First-principles data

Calculations on Si$_5$CSn$_4$ (No. 160) with DFT (r2SCAN) yield a volume of the conventional unit cell (hexagonal axes, 30 atoms) of 704.7 Å³.
With r2SCAN+U, we obtain for Sr2CuFeO6 (Fm-3m) a unit cell volume of 451.2 Å³, a number of formula units Z of 4 and a volume per atom of 11.28 Å³.
Calculations on TiTaSe$_2$Te$_2$ (No. 187) with r2SCAN+rVV10 yield a cell volume V of 149.7 Å³, a number of formula units Z of 1 and a volume per atom of 24.95 Å³.
Calculations on InHfBr$_3$F$_2$ (No. 8) with r2SCAN+rVV10 yield a cell volume of 372.7 Å³ and a number of formula units Z of 2.
With MACE-MPA-0 (machine-learned potential), we obtain for K2TaNbO6 (R3m) a conventional cell volume (hexagonal axes) of 402.2 Å³ and a number of formula units Z of 3.
Calculations on CuInSeS (No. 24) with r2SCAN+rVV10 yield a conventional cell volume of 360.2 Å³ and a number of formula units Z of 4.
With DFT (r2SCAN), we obtain for indium titanate (No. 63) a conventional cell volume (Z = 4) of 427.0 Å³.
With vdW-DF3-opt2, we obtain for Ru2MnGe (Fm-3m) a unit-cell volume (16 atoms) of 212.0 Å³.